Calculated properties

r2SCAN run on Mg5Pt6Ag (Immm) finished: unscreened plasma energy of free electrons = 6.53 eV, least unscreened plasma energy over polarisations = 6.34 eV, plasmonic quality −ε1/ε2 at 633 nm = 0.38, sunlight absorbed by an opaque piece = 33 %, daylight through a 10 nm film = 27 %, width of hyperbolic range = 0.00 eV
r2SCAN+U+rVV10 run on NaW(O₂)F₅ (Fmm2, No. 42) finished: energy of formation = -2.40 eV per atom
r2SCAN run on Sn₄Sb (C2/m, No. 12) finished: density = 6.89 g/cm³, energy above competing phases = 114 meV/atom, cohesive energy = 3.01 eV/atom, states at Fermi level = 0.52 per eV per atom
r2SCAN+U run on langbeinite-type K₂Ni₂(SO₄)₃ finished: elastic constant (C11) = 126 GPa, elastic constant (C12) = 37.7 GPa, elastic constant (C44) = 38.0 GPa